Compound & Symmetry & Method & Frequency of the strongest IR mode between 770 and 1250 cm⁻¹ [1/cm] & IR intensity of the strongest mode between 770 and 1250 cm⁻¹ [km/mol per formula unit] & Integrated infrared intensity per unit volume over the 770–1250 cm⁻¹ region [km/mol per Å³] \\
\hline
monoclinic CaB$_2$O$_3$F$_2$ & C2 & r2SCAN & 1079 & 1448 & 54.99 \\
dolomite-type CaSn(BO$_3$)$_2$ & - & r2SCAN & 1241 & 5431 & 49.46 \\